r2SCAN+rVV10 predicts that NaGe3SbTe5 (space group R3m) has an energy of formation of -0.23 eV/atom. r²SCAN gives a (10-10) slab of NdAgPb (space group P63mc) (outermost layer AgPb, subsurface 2 Nd) a work function of 4.29 eV. r2SCAN+rVV10 predicts that Na2YAcSe4 (space group P2/m) has an energy above hull of 24 meV/atom, a cohesive energy of 4.63 eV/atom, a density of 5.09 g/cm³ and a formation energy with spin-orbit coupling of -1.972 eV/atom. r²SCAN gives Sc2MnFeGe2 (space group Ibam) a quadrupole coupling size (Mn) of 15.3 MHz, a highest NQR line (Mn) of 4.25 MHz, a field gradient Vzz (Fe) of -3.48 ×10²¹ V/m², a field gradient's asymmetry (Fe) of 0.37, a field gradient Vzz (Ge) of 2.02 ×10²¹ V/m² and a field gradient's asymmetry (Ge) of 0.28. r2SCAN+rVV10 gives La4S2Br3 (space group P-3m1) a states at the Fermi level of 0.52 per eV per atom. HSE predicts that Y4HfRu (space group P4/mmm) has a calculated band gap of 0.00 eV. r2SCAN+U+rVV10 predicts that Cs2SrCrI6 (space group C2/m) has an effective density of valence states at 300 K of 1e+20 per cm³, a distance to the next valence band of its spin of 0.81 eV and a distance to the valence top of the other spin of 0.93 eV. r²SCAN predicts that ordered Ta0.5Nb0.5 (space group Fd-3m) has a volume of 18.0 Å³/atom.